Calculations on cubic Ca₆Si₂O (Fm3̄m) with r2SCAN yield a unit cell volume of 872.4 Å³ and a number of atoms in the cell of 36. With r²SCAN+rVV10, we obtain for trigonal Zr₃Mo₂TeS₉ (P312) a unit cell volume (30 atoms) of 670.2 Å³. With PBE0, we obtain for orthorhombic CsGeB₃O₇ (Pna2₁) a unit cell volume of 682.6 Å³ and a number of formula units Z of 4. Calculations on Co2Pd3Ni (C2/m) with MACE-MPA-0 (machine-learned potential) yield a unit cell volume of 160.7 Å³ and a number of formula units Z of 2. Calculations on trigonal MoSiGe (P3₂12) with HSE06 yield a unit cell volume of 125.9 Å³, a number of atoms in the cell of 9 and a volume per atom of 13.98 Å³. Calculations on B19 WIr with PBE yield a unit cell volume of 60.68 Å³ and a number of atoms in the cell of 4. With r2SCAN, we obtain for orthorhombic La₂Pt₃Zn₅ (Ibam) a unit cell volume (Z = 4) of 766.8 Å³. Calculations on rhombohedral MgNiTi₂O₆ (R3) with rigid-ion Morse (force field) yield a unit cell volume (hexagonal axes, 30 atoms) of 314.4 Å³.